First-principles data

Task: estimate the DFT (r2SCAN) result for PdCu2Ag [P4/mmm, #123].
Answer: formation energy relative to the convex hull 59 meV per atom, E_coh 3.72 eV per atom, electronic DOS g(EF) 0.26 per eV per atom, band value of the electronic specific heat coefficient 2.48 mJ/(mol K²) and density 10.3 g/cm³